With r²SCAN+rVV10, we obtain for Sr3ZrSe5 in C2/m a unit-cell volume (144 atoms) of 4532 Å³.

Calculations on TiRu2Ge in Fm-3m with vdW-DF-C09 yield a unit cell volume (Z = 4) of 220.3 Å³ and a volume per atom of 13.77 Å³.

Calculations on BaMn3O4 in Ama2 with r²SCAN+U yield a unit cell volume of 494.4 Å³, a number of atoms in the cell of 32 and a volume per atom of 15.45 Å³.

With DFT-HSE06, we obtain for Sr9P5N12 in C2/m a cell volume (104 atoms) of 1630 Å³ and a volume per atom of 15.67 Å³.

With DFT-HSE06, we obtain for Ba2Pt2Ga2SnPbGe2 in C2 a unit cell volume of 477.6 Å³ and a number of formula units Z of 2.

Calculations on BaSrGe2O6 in Fm-3m with rigid-ion Morse (force field) yield a volume of the conventional unit cell of 465.1 Å³, a number of formula units Z of 4 and a volume per atom of 11.63 Å³.

Calculations on KAuCdS2 in P2/c with vdW-DF-C09 yield a conventional cell volume (10 atoms) of 248.3 Å³.

Calculations on Pt3IrSi4 in Cm with DFT-r2SCAN yield a cell volume V (32 atoms) of 474.5 Å³.